First-principles data

1. monoclinic zirconium dioxide (P21/c, no. 14), Ti_Zr-Sc_Zr complex: HSE06 (remark: the host may rearrange around Sc_Zr–Ti_Zr(+1)) M_tot (q = +1) 2 μ_B